First-principles data

r²SCAN gives CaNiSnN2 (P21/m) a cell volume V of 1015 Å³ and a number of atoms in the cell of 80.
r²SCAN gives CaLaCuSSe2 (Cmcm) a cell volume V of 576.5 Å³ and a number of atoms in the cell of 24.
HSEsol predicts that Sr3BiO (Pm-3m) has a cell volume V (Z = 1) of 133.9 Å³.
r²SCAN gives ScZr6In (P4/mmm) a cell volume V of 183.8 Å³ and a number of formula units Z of 1.
r²SCAN predicts that Ni3ZnB2 (C2/m) has a cell volume V (Z = 4) of 220.3 Å³ and a volume per atom of 9.180 Å³.
GGA-PBE gives LaIr2B2 (I4/mmm) a cell volume V of 157.2 Å³ and a number of formula units Z of 2.
PET-MAD-S 1.6 (machine-learned potential) predicts that Sc3YBN5 (R3m) has a cell volume V (hexagonal axes, 30 atoms) of 325.1 Å³.
r²SCAN predicts that Ta6AlSiC4 (P-6m2) has a cell volume V (Z = 1) of 156.5 Å³.
r²SCAN predicts that Zr3Nb2Sn2Si (Cmcm) has a cell volume V (Z = 4) of 646.4 Å³.
r²SCAN gives orthorhombic platinum silicide (Pnma) a cell volume V of 120.8 Å³, a number of atoms in the cell of 8 and a volume per atom of 15.09 Å³.
SevenNet-0 (machine-learned potential) predicts that LuNdO2 (R-3m) has a cell volume V (hexagonal axes) of 174.0 Å³ and a number of formula units Z of 3.
PW91 gives tin dioxide (P3221) a cell volume V of 156.3 Å³, a number of formula units Z of 3 and a volume per atom of 17.36 Å³.